Simulation summary

PBEsol predicts that NbReB (Fmmm) has a unit cell volume (24 atoms) of 293.4 Å³.
r2SCAN+D4 gives 4Ha-TaSe$_{2}$ a cell volume V (Z = 4) of 271.8 Å³ and a volume per atom of 22.65 Å³.
SevenNet-0 (machine-learned potential) predicts that monoclinic Ca$_{2}$Cu$_{3}$PdGe$_{2}$P$_{2}$ (C2) has a unit cell volume (20 atoms) of 341.3 Å³ and a volume per atom of 17.07 Å³.
PBEsol predicts that T′-La$_{4}$Ni$_{3}$O$_{8}$ (remark: doubtful) has a conventional cell volume (Z = 2) of 396.4 Å³.
SevenNet-0 (machine-learned potential) predicts that tetragonal TiGeSb (P4/nmm) has a volume of the conventional unit cell of 114.4 Å³ and a number of formula units Z of 2.
PBEsol predicts that tetragonal Li4OBrI (I4mm, #107) has a conventional cell volume (Z = 2) of 230.0 Å³.
r2SCAN predicts that Ba4YN3 (R-3m) has a volume of the conventional unit cell (hexagonal axes) of 681.1 Å³ and a number of atoms in the cell of 24.
LDA gives Heusler MnRu$_{2}$Sb a unit cell volume of 229.5 Å³ and a number of atoms in the cell of 16.
r2SCAN+rVV10 predicts that tetragonal RbMg$_{4}$Sb$_{2}$As (P4/mmm) has a conventional cell volume (8 atoms) of 230.1 Å³ and a volume per atom of 28.76 Å³.
PBEsol predicts that Ga5PAs4 (R3m) has a cell volume (hexagonal axes) of 664.2 Å³, a number of formula units Z of 3 and a volume per atom of 22.14 Å³.
PET-OMat-S (machine-learned potential) gives rhombohedral SnGeSe$_{2}$ (R$\bar{3}$m) a conventional cell volume (hexagonal axes, 12 atoms) of 302.5 Å³.
LDA predicts that SnPb3Te4 (Pm-3m) has a unit cell volume (Z = 1) of 253.2 Å³.
GFN1-xTB (tight binding) gives Ga5NP4 (Imm2) a volume of the conventional unit cell of 409.7 Å³, a number of atoms in the cell of 20 and a volume per atom of 20.48 Å³.
optB88-vdW predicts that tetragonal NbVIr$_{2}$ (P4/mmm) has a unit cell volume (Z = 1) of 59.97 Å³.
r2SCAN predicts that monoclinic LaTiTaN$_{4}$ (P2$_{1}$/c) has a unit cell volume (Z = 4) of 348.0 Å³.
vdW-DF-cx gives tetragonal RhIn$_{2}$ (I4/mcm) a unit cell volume of 235.6 Å³, a number of formula units Z of 4 and a volume per atom of 19.63 Å³.